DFT results

Compound & Space group & System & Functional & Remark & Result & measured \\
\hline
Cu$_{7}$Pt & No. 225 & - & r2SCAN meta-GGA & - & bulk modulus 178 GPa & - \\
Zn$_{3}$HgSe$_{4}$ & No. 156 & - & PET-OMAD-S (machine-learned potential) & - & lowest optical phonon at the zone centre (negative if imaginary) 25.09 cm⁻¹; mean lattice thermal conductivity at 300 K 1.423 W/(m K); lattice thermal conductivity across the c axis at 300 K 1.847 W/(m K); lattice thermal conductivity along the c axis at 300 K 0.574 W/(m K); mean lattice thermal conductivity at 300 K with a single isotope of each element 1.459 W/(m K) & - \\
Ba$_{3}$P$_{2}$O$_{8}$ & No. 166 & - & r2SCAN meta-GGA & - & calculated band gap 5.94 eV & - \\
Pt$_{3}$SnGe$_{2}$ & No. 191 & - & PET-OMat-S (machine-learned potential) & doubtful: it relaxed to a cell whose proportions differ from the given one's by over 8% & formation energy -0.27 eV/atom & - \\
monoclinic HfO2 & P21/c & Ba on Hf's site next to interstitial F & HSE06 hybrid DFT & Ba_Hf–F_i can rearrange into a lower defect; the host may rearrange around Ba_Hf(0); the host may rearrange around F_i(0); F_i can rearrange into a lower defect & binding energy (positive if they attract) (between neutral defects) 1.49 eV & - \\
NiPtPdSi$_{3}$ & No. 160 & - & r2SCAN meta-GGA & - & lowest optical phonon at the zone centre (negative if imaginary) 76.62 cm⁻¹ & - \\
Hf$_{3}$BSe$_{3}$ & No. 11 & neutral missing boron atom, periodic cell with 28 atoms & r2SCAN meta-GGA & - & density of states within about 0.4 eV of the Fermi level 0.263 states/eV per atom & - \\
NiBiB$_{3}$O$_{7}$ & No. 39 & for T = 600 K & r²SCAN+U & - & median free path (heat carriers) 18 nm; median speed (heat carriers) 3.2 km/s; median lifetime (heat carriers) 8.8 ps & - \\
Fe5Ge7 & I4mm & - & PBEsol+DMFT & - & largest lasting moment of a d shell in the paramagnet 0.941 μB; largest instantaneous moment of a d shell 1.933 μB; mass enhancement of the quasiparticles 2.118 & - \\
CuDyAs$_{2}$ & No. 129 & - & r2SCAN meta-GGA & - & absorption of a small sphere in water (400 to 700 nm) 16 μm²/μm³; absorption of a small sphere in water (700 to 1350 nm) 6.1 μm²/μm³ & - \\
AgAuAl2Se4 & I-4 & on the lattice of AgAuGa2Se4 & optB88-vdW & - & calculated band gap 0.63 eV & - \\
SmPN$_{3}$ & No. 15 & - & r2SCAN meta-GGA & - & electron density of states mass 1.6 m_e; effective density of conduction states at 300 K 4.9e+19 per cm³; distance to the next conduction band 1.80 eV; hole mass 1.4 m_e; hole density of states mass 3.0 m_e; effective density of valence states at 300 K 1.3e+20 per cm³ & - \\
YGe$_{3}$ & No. 139 & keeping the YSi$_{3}$ lattice & MACE-MPA-0 (machine-learned potential) & - & bulk modulus 164 GPa & - \\
Pd$_{4}$AcH$_{6}$ & No. 1 & - & r2SCAN meta-GGA & - & volume 11.3 Å³/atom & - \\
WMoSi$_{3}$C$_{5}$ & No. 8 & - & MACE-MPA-0 (machine-learned potential) & - & formation energy 0.19 eV/atom & - \\
CdZn2Te3 & Cc & (010) surface & HSE06, as a correction to r²SCAN+rVV10 & - & surface ionisation energy by HSE06 5.61 eV; surface electron affinity by HSE06 3.47 eV & - \\
NpCd$_{2}$CaO$_{6}$ & No. 146 & - & r2SCAN meta-GGA & - & site moments (Np) 1.04 μB & - \\
La$_{4}$O$_{4}$Se$_{2}$S & No. 38 & for T = 600 K & r2SCAN meta-GGA & - & lattice thermal conductivity 2.1 W/(m K); isotopically pure lattice thermal conductivity 2.1 W/(m K); lattice thermal conductivity in 100 nm grains 1.8 W/(m K); lattice thermal diffusivity 1.1 mm²/s; isochoric heat capacity 1.94 MJ/(m³ K); heat capacity weighted anharmonic linewidth percent of frequency 4.5 & - \\
Sn$_{2}$Mg$_{2}$SrBa & No. 164 & - & r2SCAN meta-GGA & - & bulk modulus 30 GPa & - \\
C$_{13}$H$_{9}$Cu$_{2}$IN$_{4}$ & No. 11 & - & r²SCAN+rVV10 & - & mean electron effective mass 1.90 m_e & - \\
Be$_{2}$CdO$_{3}$ & No. 36 & - & r2SCAN meta-GGA & - & formation energy -2.35 eV/atom & - \\
Ba$_{3}$O$_{2}$S & No. 164 & - & r2SCAN meta-GGA & - & field gradient Vzz (O) -0.08 ×10²¹ V/m²; field gradient's asymmetry (O) 0.00; quadrupole coupling size (O) 0.049 MHz; highest NQR line (O) 0.015 MHz; field gradient Vzz (S) 1.44 ×10²¹ V/m²; field gradient's asymmetry (S) 0.00 & - \\
AuSn & P2/m & - & HSE06 hybrid DFT & doubtful: it includes the strain energy of another functional's geometry & formation energy 0.06 eV/atom & AuSn (hexagonal, P63/mmc): formation enthalpy -30.5 kJ/mol (298 K) \\
CaY2AlO & P4/mmm & - & AM05 & - & density of states within about 0.2 eV of the Fermi level 0.407 states/eV per atom & - \\